First-principles data

According to DFT (r2SCAN), orthorhombic In3AlAs3Sb [Pmm2] has a lowest optical-branch frequency at the BZ center (negative for an imaginary mode) of 42.89 1/cm.
According to GFN1-xTB (tight binding), tetragonal ordered Ga0.2Al0.8As [I-4m2] has a mean atomic volume of 22.1 Å³/atom.
According to r2SCAN+rVV10 with HSE06 band edges, S-site Cl in orpiment (As2S3) (reduced coordinates (0.06, 0.71, 0.12), position 4e) has an emission FWHM at 300 K for hole capture in charge state 0 of 0.45 eV.
At the rVV10 level, monoclinic C4H6S4 [P21/c] shows a compression modulus of 14 GPa.
According to hybrid DFT (HSE06), HgMnSbI6 [P312] has a calculated VBM–CBM gap of 0.00 eV.
According to DFT (r2SCAN), monoclinic In2TiTa2S6 [C2/m] has a DOS(E_F) (with SOC) of 0.34 per eV per atom.
At the DFT (r2SCAN) level, monoclinic AgSc(SO4)2 [C2/m] shows a frequency of the most intense IR-active phonon of 1016 1/cm, an I_IR of the strongest band of 2979 km/mol, a total infrared absorption intensity of 10472 km/mol and a highest polar LO phonon frequency of 1281 1/cm.
At the HSE06 + SOC level, Ag2HgSnTeSe3 [Cm] shows a maximum hole effective mass over all directions of 2.5 mₑ, a density-of-states mass m_d* for holes of 0.41 mₑ and an effective density of states in the valence band at 300 K of 6.7e+18 cm^-3.
According to DFT (r2SCAN), monoclinic Ti4Nb2C3P3 [C2/c] has a mean atomic volume of 12.9 Å³/atom.
According to r2SCAN+rVV10 with HSE06 band edges, YTaO4(001) on a CuBSe2(101) substrate has a VBM of YTaO4 relative to CuBSe2 of -3.91 eV and a CBM of YTaO4 relative to CuBSe2 of -0.62 eV.
According to hybrid DFT (HSE06), K2CaPbO4 [P2/m] has a formation energy of -1.65 eV atom⁻¹.
According to r2SCAN+D4, Cs6AgAuO2 [P-6m2] has an average ε_∞ of 4.574 and a direction-averaged n(0) of 2.139.